According to r2SCAN meta-GGA, Tl2SiSe3 in P-1, #2 has a net magnetic moment of 0.00 μB per formula unit.